DFT results

NaAg2AlCl6 [R3] (+1.6% biaxial strain in the (10-10) plane) was studied in PET-MAD-S 1.6 (machine-learned potential), where its volume equals 22.9 A^3/atom.
Within PET-MAD-S 1.6 (machine-learned potential), PbInN [P4/nmm] is found to have a volume of 20.5 A^3/atom.